Computed values

BeZnSi2P4 in I-4
functional: r2SCAN
volume of the unit cell (16 atoms): 284.6 Å³
volume per atom: 17.79 Å³

MnFeB in P-1, triclinic
functional: r2SCAN
volume of the unit cell (Z = 2): 56.58 Å³

Ba2STe in P4/nmm
functional: r2SCAN
volume of the unit cell: 342.6 Å³
number of formula units Z: 2
volume per atom: 42.83 Å³

ZnSc2O in R-3m
functional: BLYP
volume of the unit cell (hexagonal axes): 192.7 Å³
number of atoms in the cell: 12
volume per atom: 16.06 Å³

Ca8Mg5Zn in Cmmm
functional: r2SCAN
volume of the unit cell (28 atoms): 903.6 Å³
volume per atom: 32.27 Å³

NaC6 in R-3m, rhombohedral
functional: r2SCAN+rVV10
volume of the unit cell (hexagonal axes): 214.8 Å³
number of formula units Z: 3

K2Pt2Sn in Immm
functional: PBE
volume of the unit cell: 276.5 Å³
number of formula units Z: 2

Zr8In4CN3 in P-3m1, trigonal
functional: r2SCAN
volume of the unit cell (Z = 1): 283.5 Å³

Sr2Pd4ZnSi3 in P-4m2, tetragonal
functional: r2SCAN
volume of the unit cell (Z = 1): 187.4 Å³

LiVN2 in R-3m, rhombohedral
functional: r2SCAN
volume of the unit cell (hexagonal axes, Z = 3): 104.6 Å³
volume per atom: 8.720 Å³

MgZrN2 in Pnma, orthorhombic
functional: r2SCAN
volume of the unit cell: 212.5 Å³
number of formula units Z: 4

ZnSe in Pmmn
functional: PBEsol
volume of the unit cell: 291.8 Å³
number of atoms in the cell: 12

BaMg2Bi2 in P-3m1
functional: r2SCAN
volume of the unit cell: 171.6 Å³
number of atoms in the cell: 5

LiIr(SO4)2 in C2/m, monoclinic
functional: PBEsol
volume of the unit cell: 270.7 Å³
number of atoms in the cell: 24
volume per atom: 11.28 Å³

GeBr3 in R-3, rhombohedral
functional: r2SCAN+D3(BJ)
volume of the unit cell (hexagonal axes, Z = 6): 835.6 Å³
volume per atom: 34.82 Å³

Co2NiCu3 in P3m1
functional: EAM (force field)
volume of the unit cell: 69.04 Å³
number of formula units Z: 1

LiSi2B in I-42d, tetragonal
functional: PBE
volume of the unit cell: 424.6 Å³
number of atoms in the cell: 32
volume per atom: 13.27 Å³

Cs3PmV2O8 in P-3m1, trigonal
functional: r2SCAN
volume of the unit cell: 276.4 Å³
number of atoms in the cell: 14

Nb7O8 in Cmmm, orthorhombic
functional: r2SCAN
volume of the unit cell: 373.2 Å³
number of formula units Z: 2

K2Nb4O11 in P-1, triclinic
functional: r2SCAN
volume of the unit cell: 212.8 Å³
number of formula units Z: 1

Y4NiAu3 in Pmm2
functional: r2SCAN
volume of the unit cell: 183.4 Å³
number of atoms in the cell: 8

ICl in P21/c
functional: r2SCAN
volume of the unit cell (16 atoms): 596.6 Å³

GeSi2C3 in P3m1
functional: rev-vdW-DF2
volume of the unit cell (Z = 1): 69.75 Å³
volume per atom: 11.63 Å³

TiNiIn in P-62m, hexagonal
functional: PBEsol
volume of the unit cell: 139.6 Å³
number of formula units Z: 3